DFT results

[DFT (PBEsol)] ordered LaSe0.75S0.25 (Pm-3m), constrained to the Y4Se3S lattice: electron-phonon coupling constant λ = 0.350, electrons' mean free path at 300 K = 10.31 nm
[r2SCAN meta-GGA] Mo3Ag (Immm): electron-phonon coupling constant λ = 0.942, electrons' mean free path at 300 K = 2.826 nm